| Formula | Space group | Functional | Result |
|---|---|---|---|
| YAu2Al5 | Immm | DFT-r2SCAN | average QTAIM charge of Y 1.77 e; average QTAIM charge of Au -3.56 e; average QTAIM charge of Al 1.07 e |
| rhombohedral Ag2Au3F6 | R-3c, #167 | DFT-r2SCAN | average QTAIM charge of Ag 0.88 e; average QTAIM charge of Au 0.67 e; average QTAIM charge of F -0.63 e |
| monoclinic Dy2W3O12 | C2/c, #15 | DFT-r2SCAN | average QTAIM charge of Dy 2.31 e; average QTAIM charge of W 3.04 e; average QTAIM charge of O -1.14 e |
| tetragonal CaRh2GaGe | P4/nmm, #129 | DFT-r2SCAN | average QTAIM charge of Ca 1.44 e; average QTAIM charge of Rh -0.89 e; average QTAIM charge of Ga 0.30 e; average QTAIM charge of Ge 0.05 e |
| monoclinic Cs3Th2PuSe6 | C2/m, #12 | r2SCAN+rVV10 | average QTAIM charge of Cs 0.74 e; average QTAIM charge of Th 2.12 e; average QTAIM charge of Pu 1.50 e; average QTAIM charge of Se -1.32 e |
| tetragonal Cu3GeO4 | I-42m, #121 | r2SCAN+U | average QTAIM charge of Cu 0.85 e; average QTAIM charge of Ge 2.42 e; average QTAIM charge of O -1.24 e |
| tetragonal Nb5VRh2 | P-4m2, #115 | DFT-r2SCAN | average QTAIM charge of Nb 0.60 e; average QTAIM charge of V 0.65 e; average QTAIM charge of Rh -1.83 e |
| triclinic CoAlW2O8 | P-1, #2 | r2SCAN+U | average QTAIM charge of Co 1.46 e; average QTAIM charge of Al 2.60 e; average QTAIM charge of W 3.04 e; average QTAIM charge of O -1.27 e |
| tetragonal NbMn2Al5 | I4/mmm, #139 | DFT-r2SCAN | average QTAIM charge of Nb -0.50 e; average QTAIM charge of Mn -0.86 e; average QTAIM charge of Al 0.45 e |
| triclinic MgNiCo5O12 | P1, #1 | r2SCAN+U+rVV10 | average QTAIM charge of Mg 1.77 e; average QTAIM charge of Ni 1.49 e; average QTAIM charge of Co 1.61 e; average QTAIM charge of O -0.94 e |
| monoclinic Tl2CeSnTe4 | P2/m, #10 | r2SCAN+rVV10 | average QTAIM charge of Tl 0.46 e; average QTAIM charge of Ce 1.67 e; average QTAIM charge of Sn 0.77 e; average QTAIM charge of Te -0.84 e |
| Cs2Ac2PaSe6 | C2/m | r2SCAN+rVV10 | average QTAIM charge of Cs 0.80 e; average QTAIM charge of Ac 2.00 e; average QTAIM charge of Pa 2.13 e; average QTAIM charge of Se -1.29 e |
| orthorhombic Ba2Rh5Si4 | Fmmm, #69 | DFT-r2SCAN | average QTAIM charge of Ba 1.28 e; average QTAIM charge of Rh -0.93 e; average QTAIM charge of Si 0.51 e |
| perovskite SrIrO3 | Pnma | DFT-r2SCAN | average QTAIM charge of Sr 1.63 e; average QTAIM charge of Ir 1.73 e; average QTAIM charge of O -1.12 e |
| V2Rh9Ir | P4/mmm | DFT-r2SCAN | average QTAIM charge of V 1.29 e; average QTAIM charge of Rh -0.27 e; average QTAIM charge of Ir -0.18 e |
| Pt5AuZn6 | Cmmm | DFT-r2SCAN | average QTAIM charge of Pt -0.69 e; average QTAIM charge of Au -0.50 e; average QTAIM charge of Zn 0.65 e |
| Gd2ThMg | P4/mmm | DFT-r2SCAN | average QTAIM charge of Gd 0.57 e; average QTAIM charge of Th -0.68 e; average QTAIM charge of Mg -0.46 e |
| orthorhombic ZnTeO3 | Pbca, #61 | DFT-r2SCAN | average QTAIM charge of Zn 1.38 e; average QTAIM charge of Te 2.36 e; average QTAIM charge of O -1.25 e |
| orthorhombic ordered Hf0.5Ti1.5Sb | Pmc21, #26 | DFT-r2SCAN | average QTAIM charge of Hf 1.10 e; average QTAIM charge of Ti 0.89 e; average QTAIM charge of Sb -1.89 e |
| rhombohedral Ba2AsBr | R-3m, #166 | r2SCAN+rVV10 | average QTAIM charge of Ba 1.36 e; average QTAIM charge of As -1.87 e; average QTAIM charge of Br -0.86 e |
| Ta3WMo4 | P4/mmm | DFT-r2SCAN | average QTAIM charge of Ta 0.58 e; average QTAIM charge of W -0.11 e; average QTAIM charge of Mo -0.41 e |
| Hf2NbRu3 | P4/mmm | DFT-r2SCAN | average QTAIM charge of Hf 1.57 e; average QTAIM charge of Nb 1.13 e; average QTAIM charge of Ru -1.42 e |
| monoclinic Na5InI6 | C2/m, #12 | r2SCAN+rVV10 | average QTAIM charge of Na 0.87 e; average QTAIM charge of In 0.62 e; average QTAIM charge of I -0.83 e |
| TiNi2Pt | Cmcm | DFT-r2SCAN | average QTAIM charge of Ti 1.56 e; average QTAIM charge of Ni -0.21 e; average QTAIM charge of Pt -1.14 e |
| CaMg2Zn | P4/nmm | DFT-r2SCAN | average QTAIM charge of Ca 1.31 e; average QTAIM charge of Mg 0.65 e; average QTAIM charge of Zn -2.60 e |
| full-Heusler Na2TlSb | - | r2SCAN+rVV10 | average QTAIM charge of Na 0.80 e; average QTAIM charge of Tl -0.10 e; average QTAIM charge of Sb -1.50 e |
| orthorhombic Rh5Pt6In | Cmmm, #65 | DFT-r2SCAN | average QTAIM charge of Rh 0.15 e; average QTAIM charge of Pt -0.30 e; average QTAIM charge of In 1.02 e |
| YScAu2Ga2 | P-3m1 | DFT-r2SCAN | average QTAIM charge of Y 1.80 e; average QTAIM charge of Sc 1.61 e; average QTAIM charge of Au -1.62 e; average QTAIM charge of Ga -0.09 e |
| triclinic Mn3Fe9C4 | P1, #1 | DFT-r2SCAN | average QTAIM charge of Mn 0.67 e; average QTAIM charge of Fe 0.39 e; average QTAIM charge of C -1.37 e |
| tetragonal LaCoRhSi2 | I-4m2, #119 | DFT-r2SCAN | average QTAIM charge of La 1.56 e; average QTAIM charge of Co -0.30 e; average QTAIM charge of Rh -1.24 e; average QTAIM charge of Si -0.01 e |
| CdIn2GeN4 | I-42m | DFT-r2SCAN | average QTAIM charge of Cd 1.00 e; average QTAIM charge of In 1.57 e; average QTAIM charge of Ge 2.05 e; average QTAIM charge of N -1.55 e |
| hexagonal Sc4GaGeC2 | P-6m2, #187 | DFT-r2SCAN | average QTAIM charge of Sc 1.66 e; average QTAIM charge of Ga -1.11 e; average QTAIM charge of Ge -1.13 e; average QTAIM charge of C -2.20 e |